DFT results

Formula & Space group & Case & Functional & Minimum vertical separation between the two lowest conduction bands near the CBM (HSE06) [eV] & Minimum vertical separation between the two lowest conduction bands near the CBM (HSE06, up to 5 eV) [eV] \\
\hline
tetragonal GaBiGe7O18 & P4_2nm & carriers: electrons & HSE06 & 0.09 & 0.09 \\